Computed values

hafnium zirconium oxide HfZr3O8 [I-42m]
functional: PET-MAD-S 1.6 (machine-learned potential)
conventional cell volume: 270.1 Å³
number of formula units Z: 2

potassium strontium antimonide KSrSb [P6_3/mmc]
functional: DFT-LDA
conventional cell volume: 196.0 Å³
number of atoms in the cell: 6

B2NP [P3m1]
functional: GGA-PBE
conventional cell volume: 35.37 Å³
number of formula units Z: 1

Co1 Ge1 Ni3 Si3 [Pm]
functional: PET-OMat-S (machine-learned potential)
conventional cell volume: 99.08 Å³
number of formula units Z: 1

intermetallic HfZrCr2Mo2 [Imm2]
functional: HSE06 hybrid DFT
conventional cell volume (12 atoms): 195.4 Å³

CSi5 [Amm2]
functional: PET-MAD-S 1.6 (machine-learned potential)
conventional cell volume (Z = 4): 399.1 Å³

Al4 Ca3 Mg2 P2 Si4 [C2/m]
functional: r2SCAN meta-GGA
conventional cell volume: 1276 Å³
number of atoms in the cell: 60

As1 Li1 Sb2 [P4/mmm]
functional: r2SCAN+rVV10
conventional cell volume (4 atoms): 92.16 Å³
volume per atom: 23.04 Å³

LiSr4GaAs4 [Cm]
functional: PET-OMat-S (machine-learned potential)
conventional cell volume (20 atoms): 567.1 Å³
volume per atom: 28.35 Å³

strontium silver sulfide SrAg2S2 [I4_1/amd]
functional: GGA-PBEsol
conventional cell volume: 457.7 Å³
number of formula units Z: 4
volume per atom: 22.89 Å³

rubidium lutetium chloride Rb3LuCl6 [R-3]
functional: r2SCAN meta-GGA
conventional cell volume (hexagonal axes, 30 atoms): 1037 Å³
volume per atom: 34.57 Å³

intermetallic Ta2NbAl9 [Fmmm]
functional: optB88-vdW
conventional cell volume (48 atoms): 766.2 Å³

H1 O1 S1 Y1 [P2_1/m]
functional: HSE06 hybrid DFT
conventional cell volume: 123.9 Å³
number of atoms in the cell: 8

barium gold hafnium telluride BaAu2HfTe4 [I222]
functional: r2SCAN meta-GGA
conventional cell volume (16 atoms): 562.2 Å³

Zn3ZrS5 [Pmn21]
functional: r2SCAN+rVV10
conventional cell volume (72 atoms): 1459 Å³

strontium calcium hafnium oxide Sr3CaHfO6 [R-3c]
functional: r2SCAN meta-GGA
conventional cell volume (hexagonal axes): 1001 Å³
number of atoms in the cell: 66

C7H5P [Pc]
functional: rVV10
conventional cell volume (Z = 2): 307.2 Å³

rock-salt barium monoxide
functional: GGA-PBE
conventional cell volume: 174.9 Å³
number of atoms in the cell: 8

Sn7Ge3 [Imm2]
functional: r2SCAN meta-GGA
conventional cell volume: 627.2 Å³
number of atoms in the cell: 20

D022 TaPd3
functional: r2SCAN meta-GGA
conventional cell volume: 121.4 Å³
number of formula units Z: 2

Ba1 H3 In3 Sn3 Sr2 [R3]
functional: GGA-PBEsol
conventional cell volume (hexagonal axes, Z = 3): 873.9 Å³

LaAu3C3 [P3m1]
functional: r2SCAN meta-GGA
conventional cell volume (56 atoms): 1001 Å³
volume per atom: 17.87 Å³

barium rhodium selenide Ba3RhSe5 [P6_3/mcm]
functional: r2SCAN meta-GGA
conventional cell volume: 506.9 Å³
number of atoms in the cell: 18

intermetallic Ta2Nb3Au [Cmmm]
functional: r2SCAN+rVV10
conventional cell volume: 211.4 Å³
number of atoms in the cell: 12
volume per atom: 17.62 Å³